DFT (r2SCAN) gives Mo2InCuO8 [C2/c] a highest infrared-active longitudinal optical mode frequency of 826 cm^-1.
r2SCAN+U and PBEsol+U predicts that UPd3Rb2S6 [Fmmm] has a highest infrared-active longitudinal optical mode frequency of 348 cm^-1.
r2SCAN and r2SCAN+rVV10 predicts that Hf3ZrS8 [R-3m] has a highest infrared-active longitudinal optical mode frequency of 334 cm^-1.
r2SCAN and r2SCAN+rVV10 predicts that AgGa2AsSe2 [I-4m2] has a highest infrared-active longitudinal optical mode frequency of 288 cm^-1.